Computed values

magnesium metagermanate [R32, rhombohedral] | r2SCAN meta-GGA | lowest Γ-point phonon frequency excluding acoustic modes (imaginary reported as negative) 217.3 cm^-1 | average κ_L at 300 K 16.02 W/m-K | phonon thermal conductivity perpendicular to the c-axis at 300 K 14.83 W/m-K | c-axis lattice thermal conductivity at 300 K 18.39 W/m-K | isotropic average of the lattice thermal conductivity tensor at 300 K in the absence of isotopic disorder 16.37 W/m-K
SnNiBaSb [Cmcm, orthorhombic] | DFT (PBEsol) | lowest Γ-point phonon frequency excluding acoustic modes (imaginary reported as negative) 41.91 cm^-1
Ag2GeS3 [Cc], +1% biaxial strain in the (010) plane, other dimensions held | r2SCAN meta-GGA | lowest Γ-point phonon frequency excluding acoustic modes (imaginary reported as negative) 22.37 cm^-1
LiRbBr2 [Immm, orthorhombic] | r2SCAN+D3(BJ)-ATM | lowest Γ-point phonon frequency excluding acoustic modes (imaginary reported as negative) 30.56 cm^-1 | ε_∞ (isotropic average) 2.635 | direction-averaged n(0) 1.623
AlNi4Sc [Cmmm, orthorhombic] | HSE03 | lowest Γ-point phonon frequency excluding acoustic modes (imaginary reported as negative) 88.84 cm^-1
SnGe7 [I-42m] | DFT-LDA | lowest Γ-point phonon frequency excluding acoustic modes (imaginary reported as negative) 70.25 cm^-1
TiLa2MgO6 [R-3, rhombohedral] | HSE06 hybrid DFT | lowest Γ-point phonon frequency excluding acoustic modes (imaginary reported as negative) -39.26 cm^-1
IrGe2 [Pnnm] | HSE06 hybrid DFT | lowest Γ-point phonon frequency excluding acoustic modes (imaginary reported as negative) 66.22 cm^-1
ZnHg3STe3 [R3m, rhombohedral], (11-20) biaxial strain, ε = +2.4% | DFT (PBEsol) | lowest Γ-point phonon frequency excluding acoustic modes (imaginary reported as negative) 14.86 cm^-1
Sn2Pb2SSe3 [Pmm2, orthorhombic] | BEEF-vdW | lowest Γ-point phonon frequency excluding acoustic modes (imaginary reported as negative) -93.89 cm^-1
V2MoS6 [R-3, rhombohedral], ε_[11-20] = +1.6%, uniaxial | r2SCAN+rVV10 | lowest Γ-point phonon frequency excluding acoustic modes (imaginary reported as negative) -65.90 cm^-1
InHgCsBr6 [P312, trigonal] | DFT (PBEsol) | lowest Γ-point phonon frequency excluding acoustic modes (imaginary reported as negative) 26.21 cm^-1 | ε_∞ (isotropic average) 3.441 | direction-averaged n(0) 1.855